According to DFT-PBEsol, Ti2TaNbSi8 (Pm) has a volume of the conventional unit cell (12 atoms) of 171.5 Å³.
According to DFT-PBE, Lu3Co2Si3 (Cmcm) has a volume of the conventional unit cell (32 atoms) of 547.2 Å³.
At the DFT-r2SCAN level, Ti2TaO2N (P-6m2) shows a volume of the conventional unit cell of 190.8 Å³, a number of formula units Z of 3 and a volume per atom of 10.60 Å³.
According to DFT-PBEsol, HfWO4 (Pc) has a volume of the conventional unit cell of 129.4 Å³, a number of formula units Z of 2 and a volume per atom of 10.78 Å³.
According to DFT-r2SCAN, Zr3HgPbB4Bi (P3m1) has a volume of the conventional unit cell (Z = 1) of 172.9 Å³ and a volume per atom of 17.29 Å³.
According to DFT-HSE06, Bi2O2Te (I4/mmm) has a volume of the conventional unit cell of 200.8 Å³ and a number of formula units Z of 2.
According to DFT-PBEsol, InPb4Te5 (I4/mmm) has a volume of the conventional unit cell (Z = 2) of 653.9 Å³ and a volume per atom of 32.70 Å³.
According to DFT-r2SCAN, Rb2LiNiF6 (I4/mmm) has a volume of the conventional unit cell (20 atoms) of 267.8 Å³ and a volume per atom of 13.39 Å³.
At the DFT-r2SCAN level, Pb4SnS4Te (I4mm) shows a volume of the conventional unit cell (20 atoms) of 577.2 Å³.
According to MACE-MPA-0 (machine-learned potential), TiSiO4 (F-43m) has a volume of the conventional unit cell of 501.0 Å³ and a number of formula units Z of 4.
According to MACE-MPA-0 (machine-learned potential), PdCo3GeSi (Pmma) has a volume of the conventional unit cell of 147.7 Å³ and a number of atoms in the cell of 12.
According to DFT-r2SCAN, CaY2ZrO6 (Ibca) has a volume of the conventional unit cell of 1146 Å³ and a number of atoms in the cell of 80.
At the DFT-HSE06 level, Na8Tl7Ni8CoF48 (P312) shows a volume of the conventional unit cell (Z = 1) of 1018 Å³ and a volume per atom of 14.14 Å³.
According to rSCAN, WNbPt2 (Cmmm) has a volume of the conventional unit cell (8 atoms) of 125.7 Å³ and a volume per atom of 15.72 Å³.
At the DFT-r2SCAN level, γ-TaNO shows a volume of the conventional unit cell of 324.4 Å³ and a number of formula units Z of 8.
According to DFT-r2SCAN, UZrC2 (R-3m) has a volume of the conventional unit cell (hexagonal axes) of 171.7 Å³, a number of formula units Z of 3 and a volume per atom of 14.31 Å³.
At the r²SCAN+rVV10 level, Ca2PbO4 (Pbam) shows a volume of the conventional unit cell of 191.1 Å³ and a number of atoms in the cell of 14.
According to MACE-MPA-0 (machine-learned potential), Ti2MoIr2CoAl2 (P-4m2) has a volume of the conventional unit cell of 113.6 Å³, a number of atoms in the cell of 8 and a volume per atom of 14.20 Å³.
According to MACE-MPA-0 (machine-learned potential), Rb2PdSe2 (Immm) has a volume of the conventional unit cell (Z = 2) of 306.1 Å³.
At the PET-OMat-S (machine-learned potential) level, RuPdNi2Si8 (P4/mmm) shows a volume of the conventional unit cell (Z = 1) of 173.0 Å³.
According to DFT (LDA), InAl7N5AsP2 (Pm) has a volume of the conventional unit cell of 226.2 Å³ and a number of atoms in the cell of 16.
At the SevenNet-l3i5 (machine-learned potential) level, HfSn3O8 (Cmmm) shows a volume of the conventional unit cell (24 atoms) of 269.2 Å³.
According to vdW-DF3-opt2, Sc5Sn3 (P63/mcm) has a volume of the conventional unit cell (16 atoms) of 366.9 Å³.
According to r²SCAN+D4, LiBaF3 (Pm-3m) has a volume of the conventional unit cell (Z = 1) of 62.70 Å³.